DFT results

PBEsol run on orthorhombic Ti2IrCo5 [Amm2, #38] finished: cell volume (Z = 2) = 186.1 Å³, volume per atom = 11.63 Å³
MACE-MPA-0 (machine-learned potential) run on SnGe2 [C2/m] finished: cell volume = 324.3 Å³, number of formula units Z = 4, volume per atom = 27.02 Å³
r²SCAN-L run on BaMgPd2Al2 [P-3m1] finished: cell volume (Z = 1) = 133.7 Å³
r²SCAN+D3 run on orthorhombic OsB2 [Pmmn] finished: cell volume (Z = 2) = 54.36 Å³, volume per atom = 9.060 Å³